First-principles data

Task: estimate the r2SCAN+rVV10 result for Sc4GeTe3 (space group R-3m).
Answer: total magnetic moment per atom 0.00 μ_B/atom

Q: What does r²SCAN give for tetragonal VNi4Al3 intermetallic (space group P4/mmm)?
A: The total magnetic moment per atom is 0.00 μ_B/atom.

Task: estimate the r²SCAN result for rhombohedral Ti3Ir3Al2 intermetallic (space group R3m).
Answer: total magnetic moment per atom 0.00 μ_B/atom

Q: What does r²SCAN give for Cd3Sb2O6 (space group Pbam)?
A: The total magnetic moment per atom is 0.00 μ_B/atom.

Task: estimate the r²SCAN result for monoclinic ScMg11Hg intermetallic (space group C2/m).
Answer: total magnetic moment per atom 0.00 μ_B/atom

Q: What does r2SCAN+rVV10 give for monoclinic platinum tin oxide (PtSn3O5) (space group Pc)?
A: The total magnetic moment per atom is 0.00 μ_B/atom.

Task: estimate the GGA-PBEsol result for orthorhombic Ti4CN3 (space group Amm2).
Answer: total magnetic moment per atom 0.08 μ_B/atom

Q: What does r²SCAN give for hexagonal hafnium ruthenium germanide (HfRuGe) (space group P-62m)?
A: The total magnetic moment per atom is 0.00 μ_B/atom.

Task: estimate the r²SCAN result for orthorhombic BaBO3 (space group Pnma) (remark: the magnetic order is undecided).
Answer: total magnetic moment per atom 0.00 μ_B/atom

Q: What does r²SCAN give for rhombohedral calcium zirconium oxide (CaZr2O2) (space group R-3m)?
A: The total magnetic moment per atom is 0.00 μ_B/atom.

Task: estimate the r²SCAN result for tetragonal protactinium cobalt gallium phosphide (Pa2Co4GaP3) (space group P-4m2).
Answer: total magnetic moment per atom 0.00 μ_B/atom

Q: What does r2SCAN+U+rVV10 give for triclinic Ni(UO2)2(PO4)2·12H2O (space group P-1)?
A: The total magnetic moment per atom is 0.04 μ_B/atom.

Task: estimate the r2SCAN+rVV10 result for the (100) surface of ScMnRuSi2 (space group I-4m2) (7.7 Å film).
Answer: total magnetic moment per atom 0.59 μ_B/atom

Q: What does HSE give for a thin film exposing the (11-20) face of CuO2Br (about 9 Å thick, orientation given in the ordered crystal's axes, with nickel in place of the outermost copper)?
A: The total magnetic moment per atom is 0.37 μ_B/atom.

Task: estimate the r²SCAN result for tetragonal V2Fe3 intermetallic (space group I4/mmm).
Answer: total magnetic moment per atom 0.79 μ_B/atom

Q: What does r²SCAN give for monoclinic lithium thallium uranium sulfide (Li2Tl2US4) (space group C2/m)?
A: The total magnetic moment per atom is 0.22 μ_B/atom.

Q: What does r2SCAN+rVV10 give for monoclinic thallium copper rhodium chloride (TlCuRhCl6) (space group C2)?
A: The total magnetic moment per atom is 0.11 μ_B/atom.

Task: estimate the r2SCAN+rVV10 result for La6N5 (space group P-3m1).
Answer: total magnetic moment per atom 0.00 μ_B/atom

Task: estimate the GGA-PBEsol result for rhombohedral strontium ruthenium copper oxide (Sr2RuCuO6) (space group R3).
Answer: total magnetic moment per atom 0.10 μ_B/atom

Q: What does r²SCAN give for monoclinic lanthanum ruthenium germanide (La8RuGe2) (space group C2/m)?
A: The total magnetic moment per atom is 0.00 μ_B/atom.

Task: estimate the r2SCAN+rVV10 result for tetragonal TiNb2Mn3 intermetallic (space group P4/mmm) (+0.5% [100] uniaxial strain).
Answer: total magnetic moment per atom 0.08 μ_B/atom

Q: What does HSE give for ZnCrF6 (space group R-3) (-1.2% uniaxial strain along [0001])?
A: The total magnetic moment per atom is 0.25 μ_B/atom.

Task: estimate the r2SCAN+rVV10 result for triclinic C14H32Cl8Fe2N4O6 (space group P-1).
Answer: total magnetic moment per atom 0.00 μ_B/atom

Q: What does r²SCAN give for monoclinic HfFeIr2Co2AlGa (space group Pm) (superlattice with 2/2 periodicity)?
A: The total magnetic moment per atom is 0.75 μ_B/atom.